r2SCAN predicts that MgGe₂O₅ (space group P1̄, #2) has a unit cell volume of 162.0 Å³ and a number of atoms in the cell of 16.
PBEsol+D3(BJ) predicts that SbGaO2Se (space group P4mm) has a unit cell volume (5 atoms) of 80.57 Å³ and a volume per atom of 16.11 Å³.
SevenNet-0+D3(BJ) (machine-learned potential) predicts that Tl₃Ga₃Se₅Te (space group Cm, #8) has a unit cell volume of 685.5 Å³, a number of formula units Z of 2 and a volume per atom of 28.56 Å³.
r2SCAN gives InN (space group F4̄3m, #216) a unit cell volume of 125.4 Å³ and a number of formula units Z of 4.
PBEsol predicts that BaSr₃Cu₄Sb₄ (space group C2/m, #12) has a unit cell volume of 621.6 Å³ and a number of formula units Z of 2.
r2SCAN gives KTaSe₃ (space group P2₁/c, #14) a unit cell volume of 573.2 Å³, a number of atoms in the cell of 20 and a volume per atom of 28.66 Å³.
r2SCAN gives WRu₃Si₄ (space group R3, #146) a unit cell volume (hexagonal axes, Z = 3) of 320.0 Å³.
HSE06 predicts that In4AlSb5 (space group Cm) has a unit cell volume of 675.8 Å³ and a number of formula units Z of 2.
r2SCAN+U+rVV10 predicts that VOCl (space group Pmmn, #59) has a unit cell volume (6 atoms) of 98.34 Å³.
r2SCAN gives CsPaAs₂ (space group P3̄m1, #164) a unit cell volume (Z = 1) of 135.5 Å³ and a volume per atom of 33.87 Å³.
r2SCAN predicts that Mn₃Fe₃Si₂B (space group P6̄2m, #189) has a unit cell volume of 100.7 Å³, a number of atoms in the cell of 9 and a volume per atom of 11.19 Å³.
HSE06+D3 gives Bi₂S₃ (space group R3̄m, #166) a unit cell volume (hexagonal axes, Z = 3) of 404.7 Å³ and a volume per atom of 26.98 Å³.
r2SCAN+rVV10 gives MgPb₄S₅ (space group R3m, #160) a unit cell volume (hexagonal axes) of 929.2 Å³, a number of formula units Z of 3 and a volume per atom of 30.97 Å³.
r2SCAN gives Hf₂P₃ (space group Cmcm, #63) a unit cell volume (Z = 4) of 358.8 Å³.
HSE06+D3 predicts that SnSe₂ (space group P2₁/c, #14) has a unit cell volume of 395.0 Å³ and a number of formula units Z of 4.
r2SCAN gives Mn₄GeTe₅ (space group R3̄m, #166) (remark: not the ground state) a unit cell volume (hexagonal axes) of 766.7 Å³ and a number of atoms in the cell of 30.
PBEsol gives SrLiIn₂Sn (space group I4mm, #107) a unit cell volume of 257.5 Å³, a number of formula units Z of 2 and a volume per atom of 25.75 Å³.
EAM (force field) predicts that Fe₆PdNi₅ (space group Cmmm, #65) has a unit cell volume (Z = 2) of 281.0 Å³.
HSE06+D3 predicts that In₅Ga₃Se₇S (space group P3m1, #156) has a unit cell volume of 443.8 Å³, a number of atoms in the cell of 16 and a volume per atom of 27.74 Å³.
r2SCAN predicts that HgTe (space group P4₂/mnm, #136) has a unit cell volume of 301.1 Å³, a number of atoms in the cell of 8 and a volume per atom of 37.64 Å³.
PBEsol gives MgCdZn2O4 (space group Ima2) a unit cell volume (32 atoms) of 430.9 Å³ and a volume per atom of 13.46 Å³.
PBE predicts that Fe₃NiSb₁₂ (space group R3̄, #148) has a unit cell volume (hexagonal axes) of 1153 Å³, a number of formula units Z of 3 and a volume per atom of 24.03 Å³.
PET-OMAD-S (machine-learned potential) predicts that Cd₄Se₂TeS (space group Pm, #6) has a unit cell volume of 229.4 Å³ and a number of formula units Z of 1.
PBEsol gives Mg2CdC3N6 (space group C2/m) a unit cell volume of 277.2 Å³ and a number of atoms in the cell of 24.
r2SCAN gives Li₅Tl₂Sb (space group I4/mmm, #139) a unit cell volume of 308.3 Å³ and a number of formula units Z of 2.
r2SCAN gives PbZnSe₂ (space group Pmc2₁, #26) a unit cell volume of 240.2 Å³ and a number of atoms in the cell of 8.
r2SCAN gives CoNi₃Ge₂Si₂ (space group Pm, #6) a unit cell volume of 99.87 Å³, a number of atoms in the cell of 8 and a volume per atom of 12.48 Å³.
r2SCAN gives CdGaAsS (space group R3m) a unit cell volume (hexagonal axes) of 287.4 Å³ and a number of atoms in the cell of 12.
r2SCAN+rVV10 gives (H₃O)₂HfF₆ (space group P3̄m1, #164) a unit cell volume of 185.4 Å³ and a number of atoms in the cell of 15.
r2SCAN gives CaPd₅AlGa (space group Cmmm, #65) a unit cell volume of 506.6 Å³ and a number of formula units Z of 4.
HSE06 predicts that Zr₂MoAu (space group Fm3̄m, #225) has a unit cell volume (16 atoms) of 302.4 Å³.
MS1 gives Mg₄P₆As₁₂S (space group I4̄3m, #217) a unit cell volume of 1201 Å³ and a number of atoms in the cell of 46.